Calculations on YAcPuO6 (P-31c) with r2SCAN+U yield an electrons per atom (filled shells, Y 4d) of 1.1, a band centre from the valence band top (filled shells, Y 4d) of -2.88 eV, an electrons per atom (filled shells, Ac 6d) of 0.9, a band centre from the valence band top (filled shells, Ac 6d) of -3.00 eV, an electrons per atom (filled shells, Ac 5f) of 0.4 and a band centre from the valence band top (filled shells, Ac 5f) of -2.30 eV.

With r2SCAN+rVV10, we obtain for monoclinic C$_6$H$_5$Ag$_2$ClO$_5$S (P2$_1$/c, monoclinic) an electrons per atom (filled shells, O 2p) of 4.9, a band centre from the valence band top (filled shells, O 2p) of -4.52 eV, an electrons per atom (filled shells, S 3p) of 1.3, a band centre from the valence band top (filled shells, S 3p) of -7.41 eV, an electrons per atom (filled shells, Cl 3p) of 5.0 and a band centre from the valence band top (filled shells, Cl 3p) of -4.17 eV.

Calculations on monoclinic Ag$_2$Sc$_2$GeO$_6$ (C2/m, monoclinic) with r²SCAN yield an electrons per atom (filled shells, Ag 4d) of 9.7, a band centre from the valence band top (filled shells, Ag 4d) of -2.73 eV, an electrons per atom (filled shells, Sc 3d) of 1.2, a band centre from the valence band top (filled shells, Sc 3d) of -3.63 eV, an electrons per atom (filled shells, Ge 4s) of 0.6 and a band centre from the valence band top (filled shells, Ge 4s) of -8.17 eV.

Calculations on tetragonal strontium magnesium indium germanide Sr$_2$Mg$_4$InGe$_3$ (P$\bar{4}$m2, tetragonal) with r²SCAN yield an electrons per atom (filled shells, Ge 4p) of 4.2 and a band centre from the Fermi level (filled shells, Ge 4p) of -1.98 eV.

Calculations on monoclinic Ag$_3$GeP$_7$ (P2$_1$/m, monoclinic) with r²SCAN yield an electrons per atom (filled shells, Ag 4d) of 9.8, a band centre from the valence band top (filled shells, Ag 4d) of -4.82 eV, an electrons per atom (filled shells, Ge 4s) of 1.5, a band centre from the valence band top (filled shells, Ge 4s) of -8.86 eV, an electrons per atom (filled shells, Ge 4p) of 2.6 and a band centre from the valence band top (filled shells, Ge 4p) of -4.27 eV.

Calculations on CaPdGa2Si (Cmcm) with r²SCAN yield an electrons per atom (filled shells, Pd 4d) of 9.3, a band centre from the Fermi level (filled shells, Pd 4d) of -3.90 eV, an electrons per atom (filled shells, Ga 4s) of 1.2, a band centre from the Fermi level (filled shells, Ga 4s) of -6.73 eV, an electrons per atom (filled shells, Ga 4p) of 2.3 and a band centre from the Fermi level (filled shells, Ga 4p) of -3.89 eV.

Calculations on orthorhombic BaMnGeS$_4$ (Fdd2, orthorhombic) with r2SCAN+rVV10 yield an electrons per atom (filled shells, Ba 5p) of 6.0, a band centre from the valence band top (filled shells, Ba 5p) of -12.06 eV, an electrons per atom (filled shells, Mn 3d) of 5.3, a band centre from the valence band top (filled shells, Mn 3d) of -2.30 eV, an electrons per atom (filled shells, Ge 4s) of 1.2 and a band centre from the valence band top (filled shells, Ge 4s) of -10.15 eV.

Calculations on defect chalcopyrite HgAl$_2$Te$_4$ with r2SCAN+rVV10 yield an electrons per atom (filled shells, Hg 5d) of 10, a band centre from the valence band top (filled shells, Hg 5d) of -6.65 eV, an electrons per atom (filled shells, Al 3p) of 1.8, an electrons per atom (filled shells, Te 5s) of 1.7, a band centre from the valence band top (filled shells, Te 5s) of -10.79 eV and an electrons per atom (filled shells, Te 5p) of 4.5.